{"compound": "magnesiochromite (MgCr₂O₄)", "method": "PBEsol+U", "highest polar longitudinal frequency [cm-1]": 711}
{"compound": "AgC₂O₂", "space_group": "P2₁/c", "method": "r2SCAN and r2SCAN+rVV10", "highest polar longitudinal frequency [cm-1]": 1622}
{"compound": "ordered W₀.₅Mo₀.₅Se₂", "space_group": "P3̄m1", "method": "r2SCAN and r2SCAN+rVV10", "highest polar longitudinal frequency [cm-1]": 355}
{"compound": "CaSc₂O₄", "space_group": "Pnma", "method": "r2SCAN", "highest polar longitudinal frequency [cm-1]": 716}
{"compound": "CdAlSbS", "space_group": "R3m", "method": "r2SCAN and r2SCAN+rVV10", "highest polar longitudinal frequency [cm-1]": 447}
{"compound": "Ca₂Ti₂O₅Se₂", "space_group": "C2/m", "method": "r2SCAN", "highest polar longitudinal frequency [cm-1]": 1042}
{"compound": "Bi(TeO3)F", "space_group": "Pca21", "method": "r2SCAN", "highest polar longitudinal frequency [cm-1]": 767}
{"compound": "ordered Mg₀.₅Hg₀.₅Se", "space_group": "Cm", "method": "r2SCAN and r2SCAN+rVV10", "highest polar longitudinal frequency [cm-1]": 315}
{"compound": "CdZnSi₂As₄", "space_group": "I4̄", "method": "r2SCAN", "highest polar longitudinal frequency [cm-1]": 402}
{"compound": "LBO (LiB₃O₅)", "space_group": "Pna2₁", "method": "r2SCAN", "highest polar longitudinal frequency [cm-1]": 1568}
{"compound": "Cu₂Ga₂SeS₃", "space_group": "C2", "method": "r2SCAN", "highest polar longitudinal frequency [cm-1]": 377}
{"compound": "Ba₂Ti₄O₉F₂", "space_group": "C2/m", "method": "r2SCAN", "highest polar longitudinal frequency [cm-1]": 910}
{"compound": "CeB₄O₆(OH)₂Cl", "space_group": "Cc", "method": "r2SCAN+U and HSE06", "highest polar longitudinal frequency [cm-1]": 3652}
{"compound": "ordered CaTe₀.₂₅Se₀.₇₅", "space_group": "P2/c", "method": "r2SCAN and r2SCAN+rVV10", "highest polar longitudinal frequency [cm-1]": 261}
{"compound": "InGa₂As₃", "space_group": "Cc", "method": "r2SCAN and r2SCAN+rVV10", "highest polar longitudinal frequency [cm-1]": 279}
{"compound": "LaFeTeO₆", "space_group": "P3̄1c", "method": "r2SCAN+U and HSE06", "highest polar longitudinal frequency [cm-1]": 723}
{"compound": "K2CN2", "space_group": "C2/m", "method": "r2SCAN", "highest polar longitudinal frequency [cm-1]": 2098}
{"compound": "Hf(SO₄)₂", "space_group": "Pnma", "method": "r2SCAN", "highest polar longitudinal frequency [cm-1]": 1364}